First-principles data

Crystal	Space group	Theory	Result
tetragonal B2In5Sb7	I-4m2	PET-OMat-S (machine-learned potential)	unit-cell volume (Z = 2) 856.7 Å³
tetragonal intermetallic W2TaMo3	P4mm	PET-OMat-S (machine-learned potential)	unit-cell volume (Z = 1) 97.62 Å³
orthorhombic intermetallic Pt2NiCu9	Cmmm	PET-OMat-S (machine-learned potential)	unit-cell volume (24 atoms) 298.1 Å³; volume per atom 12.42 Å³
Li5BiSi2O8	C2	r2SCAN meta-GGA	unit-cell volume 365.8 Å³; number of atoms in the cell 32
monoclinic strontium lithium hafnium selenide (Sr2Li2HfSe5)	C2/m	HSE06 hybrid DFT	unit-cell volume (Z = 2) 489.9 Å³; volume per atom 24.49 Å³
orthorhombic Al12BaCd4S12Se9	Fmm2	r2SCAN meta-GGA	unit-cell volume 3748 Å³; number of formula units Z 4
K2Tl2CdF6	C2/m	r2SCAN meta-GGA	unit-cell volume 446.2 Å³; number of formula units Z 2
triclinic gallium vanadium molybdenum oxide (GaVMoO7)	P-1	r2SCAN+U	unit-cell volume (Z = 2) 279.2 Å³; volume per atom 13.96 Å³
B3 zinc(II) oxide	-	rigid-ion Morse (force field)	unit-cell volume (Z = 4) 93.24 Å³
RuGa2	P4/mmm	HSE06 hybrid DFT	unit-cell volume 50.02 Å³; number of atoms in the cell 3; volume per atom 16.67 Å³
tetragonal zirconium(IV) selenide	P42/nmc	PET-MAD-S 1.6 (machine-learned potential)	unit-cell volume (Z = 2) 147.2 Å³; volume per atom 24.54 Å³
B6N3As2P	Cm	GGA-PBEsol	unit-cell volume 219.1 Å³; number of atoms in the cell 24
tetragonal intermetallic ScTiNi4Al2	P4/mmm	GGA-PBEsol	unit-cell volume (8 atoms) 103.0 Å³
trigonal rubidium manganese chromium chloride (Rb3MnCr2Cl9)	P-3m1	r2SCAN+U+rVV10	unit-cell volume (Z = 1) 370.2 Å³
tetragonal intermetallic La12Zn3Al	P4/mmm	r2SCAN meta-GGA	unit-cell volume (16 atoms) 487.3 Å³
WO2F2	Cc	rev-vdW-DF2	unit-cell volume (20 atoms) 258.3 Å³